DFT results

Calculations on Cr4AlS8 [No. 216] with r2SCAN with spin–orbit coupling yield a μ_orb of Cr (spins ∥ a) of -0.025 μB.
Calculations on K2LiVBr6 [C2/m] with r2SCAN with spin–orbit coupling yield a V orbital moment for magnetization along the b axis of -0.027 μB and a vanadium orbital moment m_orb for the [0.05 0 1] spin direction of -0.036 μB.
Calculations on Co2HfMg [No. 225] with r2SCAN with spin–orbit coupling yield a cobalt orbital moment m_orb for S ∥ c of 0.063 μB and a μ_orb of Co (spins ∥ a) of 0.047 μB.
Calculations on BiMn2Te [No. 187] with r2SCAN with spin–orbit coupling yield a manganese orbital moment m_orb for S ∥ c of 0.050 μB.
With r2SCAN with spin–orbit coupling, we obtain for V4SnSe8 [No. 216] a μ_orb of V (spins ∥ a) of -0.024 μB.
Calculations on CoFe2MnP2 [No. 26] with r2SCAN with spin–orbit coupling yield a μ_orb of Co (spins ∥ a) of -0.002 μB and a cobalt orbital moment m_orb for S ∥ c of -0.004 μB.
Calculations on NiMnSi2 [No. 8] with r2SCAN with spin–orbit coupling yield a Mn orbital moment for magnetization along the b axis of 0.013 μB, a Ni orbital moment for magnetization along the b axis of 0.003 μB, a manganese orbital moment m_orb for the [0.54 0 1] spin direction of 0.005 μB and a nickel orbital moment m_orb for the [0.54 0 1] spin direction of 0.003 μB.
With r2SCAN with spin–orbit coupling, we obtain for PdCoZr6 [No. 139] a cobalt orbital moment m_orb for S ∥ c of 0.055 μB, a palladium orbital moment m_orb for S ∥ c of -0.003 μB, a μ_orb of Co (spins ∥ a) of 0.058 μB and a μ_orb of Pd (spins ∥ a) of 0.008 μB.